DFT results

Compound, Symmetry, Method, L* value, a* value, b* coordinate in CIELAB colour space, CIELAB chroma C*
ScNiIrGa, I-4m2, r2SCAN meta-GGA, 75, 4, 4, 6
La2Mg7, R-3m, r2SCAN meta-GGA, 84, 1, 6, 6
Pr2AuP2O, C2/m, r2SCAN meta-GGA, 67, -3, 0.00, 3
HfNiSi, Pnma, r2SCAN meta-GGA, 76, 1, 4, 5